{"compound": "Tc3N2", "space_group": "R-3m", "method": "time-dependent r2SCAN", "position of the main maximum of −Im(1/ε) in TD-DFT [eV]": 30.5}
{"compound": "MgLaNi2Al2", "space_group": "P-3m1", "method": "LAK", "remark": "doubtful: it includes the strain energy of another functional's geometry", "ΔH_f [eV atom⁻¹]": -0.4}